DFT results

According to MACE-MPA-0 (machine-learned potential), Zr2TaNb2Fe [C2/m] has a volume of 18.7 Å3/atom.

According to HISS, caesium hafnium chloride [Fm-3m] has a volume of 32.8 Å3/atom.

At the r2SCAN meta-GGA level, NaBiSi2O6 [C2/c] shows a volume of 12.6 Å3/atom.

According to HSE06 hybrid DFT, Pt2PdAl [Fmmm] has a volume of 14.6 Å3/atom.

According to r2SCAN meta-GGA, Na2Ti4Nb5N11 [P-6m2] has a volume of 10.6 Å3/atom.

At the r2SCAN meta-GGA level, ScIn3S6 [R3] shows a volume of 22.0 Å3/atom.

According to r2SCAN meta-GGA, RbIn5Se8 [C2/m] (nonmagnetic calculation) has a volume of 28.8 Å3/atom.

According to DFT-LDA, Ta3InB [Pm-3m] has a volume of 16.3 Å3/atom.